First-principles data

We ran r2SCAN+U on the (110) cubic perovskite potassium trifluoronickelate surface (outermost layer half a layer of F, subsurface KNiF) and found that its E_SS − E_V (filled surface states) is 0.42 eV, its depth of empty surface states below the conduction band minimum is 0.36 eV and its mean of the two principal surface stresses (tension positive) is 0.2 N/m.

We ran DFT-HSE06 on ferrous selenate (FeSeO4) in Cmcm and found that its largest atom-resolved magnetic moment is 3.45 μ_B, its μ_0M is 0.00 T and its energy advantage of parallel spin alignment over the best alternative arrangement is -8 meV per magnetic atom.

We ran DFT-PBEsol on GaInNa2S4 in I-42m and found that its elastic stiffness c13 is 30.88 GPa, its elastic stiffness c33 is 70.21 GPa, its elastic stiffness c44 is 3.00 GPa and its Poisson's ratio from the Hill-averaged bulk and shear moduli is 0.410.

We ran DFT-r2SCAN on Ca2MgNi9 in R-3m and found that its local magnetic moment on Ca is -0.05 μ_B.